DFT results

According to DFT (r2SCAN), tetragonal NbO(AsO4) (P4/n) has a Fröhlich electron–LO-phonon coupling constant α for the conduction band of 2.11, an E_b of the large electron polaron of 176.7 meV, an electron large-polaron effective mass of 1.363 m₀, a Fröhlich polaron coupling constant α_h of valence-band holes of 4.41, a large hole polaron binding energy of 380.8 meV and an optical dielectric constant entering the Fröhlich polaron model of 4.07.